DFT results

RuP3O9 (No. 2) | DFT-r2SCAN | Curie Weiss temperature: -11 K